DFT results

Ti2NiAl3 (space group P63/mmc, hexagonal) / r2SCAN / mean energy for a set of vacant lattice sites: 2.16 eV
Sc3RuSi3 (space group Pnma) / r2SCAN / mean energy for a set of vacant lattice sites: 2.29 eV
CoNi12Ge3 (space group P4/mmm, tetragonal) / r2SCAN / mean energy for a set of vacant lattice sites: 1.16 eV
Y2GaSi (space group Amm2, orthorhombic) / r2SCAN / mean energy for a set of vacant lattice sites: 2.29 eV